Simulation summary

Within DFT (PBE), Sr2EuI4Cl2 (No. 15) is found to have a density of 3.41 g/cm³, an energy above competing phases of 19 meV/atom and a cohesive energy of 3.43 eV/atom.

Within DFT (PBEsol), LiMgPdCd (No. 216) is found to have a density of 6.286 g/cm³, a mean distance to the nearest neighbour of 2.779 Å, a lattice constant a of 6.417 Å and a mean distance from the Cd site to its 8 nearest neighbours of 2.779 Å.

K3SbTe3 (No. 160) was studied in r2SCAN+rVV10, where its density equals 3.84 g/cm³ and its cohesive energy equals 2.76 eV/atom.

Within r2SCAN+rVV10, UO2(OH)2·H2O (C2/c) is found to have a density of 4.92 g/cm³, an energy above competing phases of 20 meV/atom and a cohesive energy of 4.88 eV/atom. As measured, UO3(H2O)2 (schoepite, Pbca) has a density of 4.83 g/cm³ (X-ray density).

KCu2F7 (Immm) was studied in DFT (r2SCAN), where its density equals 3.88 g/cm³, its energy above competing phases equals 3 meV/atom and its cohesive energy equals 3.46 eV/atom.

Within DFT (r2SCAN), Cu3AuSc4O12 (No. 6) is found to have a density of 5.70 g/cm³, an energy above competing phases of 80 meV/atom and a cohesive energy of 5.37 eV/atom.

Within DFT (PBE), Pd5HgSe (P4/mmm) is found to have a density of 11.34 g/cm³, an energy above competing phases of -19 meV/atom, a cohesive energy of 3.25 eV/atom and a states at Fermi level of 0.33 per eV per atom.

CsKTl2F6 (No. 225) was studied in DFT (r2SCAN), where its density equals 5.63 g/cm³, its energy above competing phases equals 128 meV/atom, its cohesive energy equals 3.41 eV/atom and its states at Fermi level equals 0.17 per eV per atom.

Within r2SCAN+D4, TaNbO5 (No. 8) is found to have a density of 6.06 g/cm³ and an energy above competing phases of 22 meV/atom.

TaWSe2S2 (No. 187) was studied in DFT (PBE), where its density equals 7.05 g/cm³, its energy above competing phases equals 9 meV/atom, its cohesive energy equals 5.46 eV/atom and its states at Fermi level equals 0.46 per eV per atom.

Within r2SCAN+D4, PH3 (hydrogen phosphide) (No. 160) is found to have a density of 0.87 g/cm³. In experiments on PH3 (phase not stated), the density is 0.896 g/cm³ (138 K, X-ray density, X-ray diffraction).

InAsO4 (indium orthoarsenate) (No. 152) was studied in DFT (PBEsol), where its density equals 4.63 g/cm³.

LuPdB (No. 194) was studied in DFT (r2SCAN), where its density equals 10.22 g/cm³, its energy above competing phases equals 392 meV/atom, its cohesive energy equals 5.34 eV/atom and its states at Fermi level equals 0.73 per eV per atom.

Within DFT (PBEsol), Pd2TiTe2 (I-42d) is found to have a density of 7.53 g/cm³.

Within r2SCAN+U, K2FeO4 (dipotassium ferrate) (No. 62) is found to have a density of 2.89 g/cm³ and an energy above competing phases of 73 meV/atom. Measurements on it find a density of 2.829 g/cm³.

Within r2SCAN+U, Li2CoO2(O2) (P-3m1) is found to have a density of 3.94 g/cm³, an energy above competing phases of 20 meV/atom and a states at Fermi level of 0.10 per eV per atom.